compound & space group & system & method & remark & result \\
\hline
ordered AgBSe₁.₅S₀.₅ & C2 & - & r²SCAN & - & hull distance 64 meV atom⁻¹; cohesive energy of the solid 3.76 eV per atom; density 5.75 g/cm3 \\
Y₈RhGa₂ & C2/m & - & r²SCAN & - & absorption cross section per unit volume of a small sphere in water from 400 to 700 nm 19 μm²/μm³; absorption cross section per unit volume of a small sphere in water from 700 to 1350 nm 5.4 μm²/μm³ \\
ordered BaGe₀.₅Si₀.₅ & Amm2 & - & r²SCAN & - & product of resistivity and electron mean free path along the least favourable axis 113 ×10⁻¹⁶ Ω m² \\
TeSe5 & C2 & holes & HSE06 + spin-orbit coupling & - & 900 K Seebeck coefficient when doped to 1e+18 carriers per cubic centimeter 706 μV/K; 900 K Seebeck coefficient when doped to 1e+19 carriers per cubic centimeter 509 μV/K; 900 K Seebeck coefficient when doped to 1e+20 carriers per cubic centimeter 311 μV/K; 900 K Seebeck coefficient when doped to 1e+21 carriers per cubic centimeter 117 μV/K \\
LiMnPO₄ & Pnma & - & r²SCAN+U & - & bulk modulus 92 GPa \\
Y3PdIn2Al3 & P-62m & - & r²SCAN & - & rigidity modulus 58.1 GPa; Young's modulus of elasticity 142 GPa; Poisson coefficient 0.22; density 5.76 g/cm3; K 83.7 GPa; universal anisotropy index A^U 0.30 \\
Li₃LuP₂ & P3̄m1 & - & the study of doping limits (r²SCAN+rVV10, against HSE06's band edges) & - & upper limit of the Fermi level under n-type doping, measured down from the CBM -0.36 eV; p-type pinning energy relative to the VBM -0.93 eV \\
Sc₃HfIr₂ & Pmc2₁ & - & r²SCAN & - & absorption cross section per unit volume of a small sphere in water from 400 to 700 nm 14 μm²/μm³; absorption cross section per unit volume of a small sphere in water from 700 to 1350 nm 6.0 μm²/μm³ \\
NpPu4O10 & I4/m & - & r²SCAN+U & - & neptunium 6d occupation number per atom 1.3; occupied Np 6d band centre relative to the VBM -4.08 eV; neptunium 5f occupation number per atom 3.7; occupied Np 5f band centre relative to the VBM -0.76 eV; plutonium 6d occupation number per atom 1.3; occupied Pu 6d band centre relative to the VBM -4.09 eV \\
bixbyite Dy₂O₃ & - & molybdenum interstitial (Moᵢ), in the growth that favours it most & r²SCAN with HSE06 band edges & further charges may be stable & formation energy at the VBM for charge state +5 -7.28 eV; formation energy at the VBM for charge state +4 -6.18 eV; formation energy at the VBM for charge state +3 -4.84 eV; formation energy at the VBM for charge state +2 -1.96 eV; formation energy at the VBM for charge state +1 1.16 eV; formation energy at the VBM for charge state 0 5.31 eV \\
RbFe₃(CO₃)₄ & C2 & - & r²SCAN+U & - & electron m* (∥ b) 14 m₀; effective electron mass at 16° to the a direction 18 m₀; effective electron mass at 16° to the ab-plane normal 42 m₀ \\
Cs₆K₃AlSb₄ & P6₃/mmc & at 300 K & r²SCAN+rVV10 & - & frequency at which the normalised accumulated lattice thermal conductivity for 100 nm crystallites reaches 50% 26 cm⁻¹; frequency at which the normalised accumulated lattice thermal conductivity for 100 nm crystallites reaches 90% 71 cm⁻¹ \\